| Compound | Space group | Method | Remark | Result |
|---|---|---|---|---|
| AgAl | P4/nmm, tetragonal | r²SCAN | - | cell volume 65.92 Å³; number of atoms in the cell 4 |
| Li₂ThN₂ | P3̄m1, trigonal | GGA-PBEsol | - | unit cell volume 63.75 Å³; number of atoms in the cell 5 |
| CaPt₆B₄ | P3̄m1, trigonal | r2SCAN+rVV10 | - | unit cell volume 168.7 Å³; number of formula units Z 1 |
| PbSrSTe | R3m, rhombohedral | MS1 | - | cell volume (hexagonal axes) 383.6 Å³; number of formula units Z 3; volume per atom 31.96 Å³ |
| Cd₂SnGeP₃As | P1, triclinic | PET-OMat-S+D3(BJ) (machine-learned potential) | - | unit cell volume (8 atoms) 195.4 Å³ |
| Sc3NiGa3Ge2 | P-62m | DFT-LDA | - | unit cell volume 143.5 Å³; number of atoms in the cell 9 |
| Sc₄In₂AlN₇ | R3m, rhombohedral | PET-OMat-S (machine-learned potential) | - | cell volume (hexagonal axes) 483.7 Å³; number of formula units Z 3 |
| germanium monosulfide | R3m, rhombohedral | RPBE | doubtful: it relaxed to a cell whose proportions differ from the given one's by over 8% | volume of the unit cell (hexagonal axes, Z = 3) 136.5 Å³ |